Mg2NbNiB4 in R-3m; r2SCAN meta-GGA; unit cell volume (hexagonal axes, 24 atoms) 261.6 Å³
BrCTh in C2/m; r2SCAN+rVV10; unit cell volume (12 atoms) 281.0 Å³
C4H12F4O2S2Sn2 in P-1; SevenNet-0+D3(BJ) (machine-learned potential); unit cell volume 315.7 Å³; number of formula units Z 1
ordered Mg0.5Cd0.5Se in P3m1; PBEsol+D3(BJ); unit cell volume 105.5 Å³; number of atoms in the cell 4; volume per atom 26.38 Å³
CoInNi2Pd in P3m1; r2SCAN meta-GGA; unit cell volume (5 atoms) 73.01 Å³
AlN3ScY in I4mm; MACE-MPA-0 (machine-learned potential); unit cell volume 144.3 Å³; number of atoms in the cell 12; volume per atom 12.02 Å³
Ir2ZnZr in P4/mmm; PET-OMat-S (machine-learned potential); unit cell volume (4 atoms) 63.32 Å³; volume per atom 15.83 Å³
tetragonal Ba2YCu3O6 in P4/mmm; r2SCAN meta-GGA; unit cell volume 176.0 Å³; number of formula units Z 1
Nb3O6Zr in R-3; r2SCAN meta-GGA; unit cell volume (hexagonal axes, 60 atoms) 843.6 Å³
Ca2Mn3O8 in R-3m; r2SCAN+rVV10; unit cell volume (hexagonal axes) 446.9 Å³; number of formula units Z 3
CoHg11Mg4S16 in I-42m; r2SCAN+rVV10; unit cell volume 1551 Å³; number of atoms in the cell 64; volume per atom 24.23 Å³
AlCuP4Si2 in I-4; r2SCAN+rVV10; unit cell volume (Z = 2) 293.6 Å³
Cd5S6Zn in P3m1; Stillinger-Weber (force field); unit cell volume 286.6 Å³; number of formula units Z 1
Ta2VMo3 in R-3m; r2SCAN meta-GGA; unit cell volume (hexagonal axes) 295.9 Å³; number of atoms in the cell 18
2H-tungsten telluride in P6_3/mmc; PBE+rVV10L; unit cell volume 153.2 Å³; number of atoms in the cell 6
ordered Ga0.75Al0.25P0.75As0.25 in Amm2; MACE-MPA-0 (machine-learned potential); unit cell volume (16 atoms) 343.5 Å³; volume per atom 21.47 Å³